Zn$_{4}$HfBa (P6/mmm, no. 191) was studied in r²SCAN, where its main component V$_{zz}$ of the EFG tensor at Ba equals -19.2 ×10²¹ V/m², its EFG asymmetry parameter η at the Ba site equals 0.00, its absolute value of the nuclear quadrupole coupling constant of barium equals 110 MHz, its frequency of the uppermost Ba NQR line equals 54.9 MHz, its main component V$_{zz}$ of the EFG tensor at Hf equals 1.44 ×10²¹ V/m² and its EFG asymmetry parameter η at the Hf site equals 0.00. La2Cu3Ga4Sn (P-4m2) was studied in r²SCAN, where its main component V$_{zz}$ of the EFG tensor at La equals 7.09 ×10²¹ V/m², its EFG asymmetry parameter η at the La site equals 0.73, its absolute value of the nuclear quadrupole coupling constant of lanthanum equals 35.3 MHz, its frequency of the uppermost La NQR line equals 7.14 MHz, its main component V$_{zz}$ of the EFG tensor at Sn equals -9.33 ×10²¹ V/m² and its EFG asymmetry parameter η at the Sn site equals 0.00. Within r²SCAN, Cu2SnS3 (Fdd2) is found to have a main component V$_{zz}$ of the EFG tensor at Sn of -11.3 ×10²¹ V/m² and an EFG asymmetry parameter η at the Sn site of 0.64. IrNiLiF$_{6}$ (P4$_{2}$nm, no. 102) was studied in r2SCAN+U, where its main component V$_{zz}$ of the EFG tensor at Li equals -0.023 ×10²¹ V/m², its absolute value of the nuclear quadrupole coupling constant of lithium equals 0.022 MHz, its frequency of the uppermost Li NQR line equals 0.011 MHz and its main component V$_{zz}$ of the EFG tensor at Ni equals -0.88 ×10²¹ V/m².